With r2SCAN, we obtain for BiPdSbO6 in P-31c a hole effective mass in the ab plane of 3.1 m₀ and a hole effective mass along c of 1.1 m₀.
With HSE06, we obtain for CdHg2ZnS4 in Cm (-1.5% uniaxial strain along [100], other dimensions held) a lowest q = 0 optical phonon frequency ν_opt (minus sign if imaginary) of 25.60 cm-1.
With r2SCAN, we obtain for the Hg₂GeO₄ (111) surface in Fddd (terminated by Hg over O) a Hg surface-atom displacement along the outward normal, referenced to the slab center of -1.09 angstrom.
Calculations on LiSmGe in P-62m with r2SCAN yield an avg. Bader charge (Li) of 0.84 e, an avg. Bader charge (Sm) of 1.42 e and an avg. Bader charge (Ge) of -2.26 e.